Formula	Space group	Method	Remark	E$_{mix}$ (ref. GeSnSTe and GeSnSeTe, both R3m) [meV per atom]
Ge4Sn4SeS3Te4	Pm	HSE	doubtful: it includes the strain energy of another functional's geometry	-0.315